Calculated properties

r2SCAN gives Zr2TaNbGe2 (space group Immm) an elastic stiffness constant C44 of 81.9 GPa, an elastic stiffness constant C55 of 82.9 GPa and an elastic stiffness constant C66 of 146 GPa.